Computed values

crystal; space group; system; functional; result
beta-Si3N4; P63/m; Al on Si's site next to interstitial H; HSE06; "binding energy (positive if they attract) (Fermi level at the valence band's top) 0.34 eV; binding energy (positive if they attract) (Fermi level at mid-gap) 0.94 eV; binding energy (positive if they attract) (Fermi level at the conduction band's bottom) -0.44 eV; binding energy (positive if they attract) (between neutral defects) 4.30 eV"
ordered Mg0.25Zn0.75S; No. 215; nitrogen replacing sulfur; r2SCAN with HSE06 band edges; emission width at 300 K (electron capture at charge 0) 0.40 eV
Mo2BC; Cmcm; -; PBEsol; "elastic constant C33 595 GPa; elastic constant C44 183 GPa; elastic constant C66 188 GPa"
InCl3; No. 12; -; rev-vdW-DF2; bulk modulus 16 GPa
K2Rh2SeS3; No. 8; -; AM05; theoretical band gap 0.94 eV
C12H16O6; P-1; -; HSE06; theoretical band gap 6.64 eV
MnFeAl2; No. 65; -; r²SCAN; "nearest neighbours (Fe–Al) 2.65 Å; nearest neighbours (Mn–Al) 2.65 Å"
Ba2InTiS5; No. 36; -; r2SCAN+rVV10 shifted to the HSE06 gap; "refractive index at long wavelengths 2.31; electronic permittivity 5.33; refractive index at 589 nm 2.43; birefringence at long wavelengths 0.080; birefringence at 589 nm 0.150; onset of direct absorption at 1 per μm 2.57 eV"
In5SnBi2; Pbam; -; r2SCAN+rVV10; states at Fermi level with spin-orbit coupling 0.47 per eV per atom
Zn3InAlSe5S; No. 146; -; HSE06; theoretical band gap 2.40 eV
Sr2VN3; C2/c; interstitial H; r2SCAN with HSE06 band edges; "transition level above valence band (+1/-1) 2.05 eV; transition level below conduction band (+1/-1) 0.49 eV"
K2Sr14Ge3Te9; No. 146; -; r2SCAN+rVV10; net magnetic moment 0.00 μB per atom
ordered In0.75Al0.25As; No. 215; nickel replacing aluminum; the study of a defect (r2SCAN+rVV10, along one configuration coordinate); "width of the defect's emission band at half its height, at 300 K 0.21 eV; defect's Huang-Rhys factor 7.4"
Te2O3F2; No. 2; +3.6% axial strain along [100] at fixed cross-section; HSE06+D3(BJ); theoretical band gap 4.70 eV
HfRh4In2Si; No. 123; +2% biaxial strain parallel to (001), zero out-of-plane strain; rVV10; density of states within about 0.2 eV of the Fermi level 0.562 states/eV per atom
Si2Te; No. 63; free carriers (electrons); HSE06+SOC; "Seebeck coefficient at 600 K (doping 1e+18 per cm³) -21 μV/K; Seebeck coefficient at 600 K (doping 1e+19 per cm³) -58 μV/K; Seebeck coefficient at 600 K (doping 1e+20 per cm³) -140 μV/K; Seebeck coefficient at 600 K (doping 1e+21 per cm³) -81 μV/K"
ScZr2In3; No. 65; -; r²SCAN; "shear modulus 52.0 GPa; Young's modulus 131 GPa; Poisson ratio 0.26; density 7.18 g/cm³; hydrostatic bulk modulus 89.2 GPa; universal anisotropy index 0.57"
LiMn3(HSeO3)6(SeO3)2; R-3; -; r2SCAN+U; "shear modulus 23.7 GPa; Young's modulus 58.7 GPa; Poisson ratio 0.24; density 3.70 g/cm³; hydrostatic bulk modulus 36.9 GPa; universal anisotropy index 0.56"
bulk 2H-WS2; -; migration of the palladium interstitial, q = 0; HSE06; migration barrier (within the (0 0 1) plane) 0.59 eV
Y3Bi5O8I8; No. 35; -; r2SCAN+rVV10; "density 7.03 g/cm³; cohesive energy 4.33 eV/atom"
Ba3Ni4In4; No. 217; -; r²SCAN; "colour CIELAB (L*) 78; colour CIELAB (a*) 0.00; colour CIELAB (b*) 7; colour CIELAB (C*) 7"
BaPd3Ge; Imma; -; r²SCAN; "nearest neighbours (Pd–Ge) 2.49 Å; nearest neighbours (Ba–Pd) 3.17 Å"
Lu3YO6; No. 148; -; PBEsol; hole mass (harmonic mean over directions) 1.583 m_e
Ti2AgH2; No. 139; constrained to the Ti2FeH2 lattice; PBEsol; lowest optical phonon at the zone centre (negative if imaginary) 179.5 cm⁻¹